First-principles data

Crystal; Case; Functional; Binding energy per unit area between the two layers [J m⁻²]
CdCl2; sheet, two layers, turned 180°, Cl over Cd; PBE+D3(BJ); 0.181
WS2; sheet, two layers, parallel, S over W; PET-MAD-S 1.6+D3(BJ) (machine-learned potential); 0.479
WSTe; atomically thin sheet, double layer, interlayer rotation 180°, S at the W top site; PET-OMat-S+D3(BJ) (machine-learned potential); 0.596
PbI₂ (plumbous iodide); atomically thin sheet, two stacked monolayers, same orientation, iodine above deeper-lying iodine; PBE+D3(BJ); 0.192
MoTe₂ (molybdenum(IV) telluride); atomically thin sheet, untwisted bilayer, Te facing a hollow of the other layer; DFT (LDA); 0.218
WSSe; atomically thin sheet, double layer, interlayer rotation 180°, S at the Se top site; PET-OMat-S+D3(BJ) (machine-learned potential); 0.383
PtSe₂ (platinum(IV) selenide); atomically thin sheet, two stacked monolayers, same orientation, selenium above deeper-lying selenium; PBE+D3(BJ); 0.565
GeSe (germanium(II) selenide); atomically thin sheet, bilayer, 0° twist, Ge atop Se; DFT (LDA); 0.087